## amorphous Ge48Se32S20
r2SCAN+rVV10 results
remark: a learned potential made the glass; this method failed its lab check; its conductivities tend to be low
Allen-Feldman thermal conductivity at 300 K: 0.208 W/mK
thermal diffusivity at 300 K: 0.137 mm²/s

## a-Ge₂₄Si₂₆Te₂₆Se₂₄ (at.%)
r2SCAN+rVV10 results
remark: a learned potential made the glass; this method failed its lab check; its conductivities tend to be low
Allen-Feldman thermal conductivity at 300 K: 0.153 W/mK
thermal diffusivity at 300 K: 0.120 mm²/s

## amorphous Hf60Al25Sc15 oxynitride with 50% N
r2SCAN+rVV10 results
remark: a learned potential made the glass; this method failed its lab check; its conductivities tend to be low
Allen-Feldman thermal conductivity at 300 K: 0.795 W/mK
thermal diffusivity at 300 K: 0.329 mm²/s

## amorphous Si70C13H12N5 at 2.350 g/cm³
r2SCAN+rVV10 results
remark: a learned potential made the glass; this method failed its lab check; its conductivities tend to be low
Allen-Feldman thermal conductivity at 300 K: 0.692 W/mK
thermal diffusivity at 300 K: 0.383 mm²/s

## a-B₆₇Si₂₄N₉ (ρ = 2.292 g/cm³)
r2SCAN+rVV10 results
remark: a learned potential made the glass; this method failed its lab check; its conductivities tend to be low
Allen-Feldman thermal conductivity at 300 K: 0.990 W/mK
thermal diffusivity at 300 K: 0.449 mm²/s

## amorphous As43Sb18Se39
r2SCAN+rVV10 results
remark: a learned potential made the glass; this method failed its lab check; its conductivities tend to be low
Allen-Feldman thermal conductivity at 300 K: 0.157 W/mK
thermal diffusivity at 300 K: 0.113 mm²/s

## a-Hf₀.₆Si₀.₄O₀.₈N₀.₈
r2SCAN+rVV10 results
remark: a learned potential made the glass; this method failed its lab check; its conductivities tend to be low
Allen-Feldman thermal conductivity at 300 K: 0.661 W/mK
thermal diffusivity at 300 K: 0.294 mm²/s

## amorphous Zr54La31Hf15 oxide
r2SCAN+rVV10 results
remark: a learned potential made the glass; this method failed its lab check; its conductivities tend to be low
Allen-Feldman thermal conductivity at 300 K: 0.852 W/mK
thermal diffusivity at 300 K: 0.361 mm²/s

## a-Ag₁₉Ge₂₀Te₆₁ (at.%)
r2SCAN+rVV10 results
remark: a learned potential made the glass; this method failed its lab check; its conductivities tend to be low
Allen-Feldman thermal conductivity at 300 K: 0.162 W/mK
thermal diffusivity at 300 K: 0.120 mm²/s

## a-(HfO₂)₀.₇₅₃(Al₂O₃)₀.₁₂₄(TiO₂)₀.₁₂₄
r2SCAN+rVV10 results
remark: a learned potential made the glass; this method failed its lab check; its conductivities tend to be low
Allen-Feldman thermal conductivity at 300 K: 0.868 W/mK
thermal diffusivity at 300 K: 0.338 mm²/s

## a-(SiO₂)₀.₉₄(MgO)₀.₀₆
r2SCAN+rVV10 results
remark: a learned potential made the glass; this method failed its lab check; its conductivities tend to be low
Allen-Feldman thermal conductivity at 300 K: 0.912 W/mK
thermal diffusivity at 300 K: 0.561 mm²/s

## a-Si₆₈H₃₂ (ρ = 1.842 g/cm³)
r2SCAN+rVV10 results
remark: a learned potential made the glass; the alloy has partly unmixed; this method failed its lab check; its conductivities tend to be low
Allen-Feldman thermal conductivity at 300 K: 0.472 W/mK
thermal diffusivity at 300 K: 0.300 mm²/s

## a-(SiO₂)₀.₇₆₅(B₂O₃)₀.₁₉₁(Al₂O₃)₀.₀₄₃
r2SCAN+rVV10 results
remark: a learned potential made the glass; this method failed its lab check; its conductivities tend to be low
Allen-Feldman thermal conductivity at 300 K: 0.804 W/mK
thermal diffusivity at 300 K: 0.478 mm²/s

## amorphous As21Se79
r2SCAN+rVV10 results
remark: a learned potential made the glass; this method failed its lab check; its conductivities tend to be low
Allen-Feldman thermal conductivity at 300 K: 0.134 W/mK
thermal diffusivity at 300 K: 0.104 mm²/s

## amorphous Zr84Y16 oxide
r2SCAN+rVV10 results
remark: a learned potential made the glass; this method failed its lab check; its conductivities tend to be low
Allen-Feldman thermal conductivity at 300 K: 1.04 W/mK
thermal diffusivity at 300 K: 0.412 mm²/s

## a-Sb₃₄Te₆₆ (at.%)
r2SCAN+rVV10 results
remark: a learned potential made the glass; this method failed its lab check; its conductivities tend to be low
Allen-Feldman thermal conductivity at 300 K: 0.171 W/mK
thermal diffusivity at 300 K: 0.148 mm²/s